Simulation summary

r²SCAN predicts that HoNiAl (P-62m) has a plasma energy of 4.1 eV, a root mean square Fermi speed of 0.38 ×10⁶ m/s, a coupling weighted logarithmic mean phonon energy of 13 meV, a coupling weighted root mean square phonon energy of 18 meV, a lambda times mean square phonon energy of 180 meV² and a phonon energy below which half of lambda lies of 12 meV.

r²SCAN gives URuGa (P-62m) a resistivity times mean free path along worst axis of 22.9 ×10⁻¹⁶ Ω m² and a spin polarisation of current of -59 %.

r2SCAN + spin-orbit coupling gives negative charge carriers (e⁻) in CuNbO3 (P21/c) (remark: The undoped crystal's own electrons and holes change the coefficient by 10 μV/K or more up to 10¹⁸ per cm³ at 600 K and up to 10¹⁹ at 900 K, and the second set's often at heavier doping and lower temperature too. Those values hang on the gap, and on giving electrons and holes the same relaxation time. r2SCAN usually makes a gap too narrow. HSE06 gives these bands a gap of 1.80 eV) a highest power factor over relaxation time (300 K) of 15 ×10¹⁰ W/(m K² s), a highest power factor over relaxation time (600 K) of 43 ×10¹⁰ W/(m K² s) and a highest power factor over relaxation time (900 K) of 67 ×10¹⁰ W/(m K² s).

r2SCAN with HSE06 band edges gives the point defect Ni_Sc in Y3ScO6 (Cmc21) a zero phonon line (hole capture at charge -2) of 3.35 eV, a relaxation energy (hole capture at charge -2) of 1.15 eV, a mean phonon energy (hole capture at charge -2) of 60 meV, a lower bound on the Huang Rhys factor (hole capture at charge -2) of 19.1, a classical barrier to nonradiative capture (hole capture at charge -2) of 1.06 eV and an emission peak if radiative (hole capture at charge -2) of 2.21 eV.

PET-OMat-S (machine-learned potential) gives ordered Ga0.75Al0.25Sb0.5As0.5 (Fmm2) a lowest optical phonon at the zone centre (negative if imaginary) of 67.96 cm⁻¹.

r2SCAN+rVV10 predicts that ordered YTe0.75Se0.25 (R-3m) has a unscreened plasma energy of free electrons of 3.43 eV, a least unscreened plasma energy over polarisations of 2.64 eV, a lowest plasmon of 16.09 eV, a plasmonic quality −ε1/ε2 at 633 nm of 0.89, a sunlight absorbed by an opaque piece of 43 % and a daylight through a 10 nm film of 71 %.

r²SCAN predicts that the S_As-Va_As associate in zincblende gallium arsenide (remark: the host may rearrange around S_As–v_As(0); S_As–v_As can rearrange into a lower defect) has a metastable transition level above valence band (+1/0) of 0.18 eV.

HSE06 gives negative charge carriers (e⁻) in KPrS2 (R-3m) a highest power factor over relaxation time (300 K) of 12 ×10¹⁰ W/(m K² s), a highest power factor over relaxation time (600 K) of 33 ×10¹⁰ W/(m K² s) and a highest power factor over relaxation time (900 K) of 59 ×10¹⁰ W/(m K² s).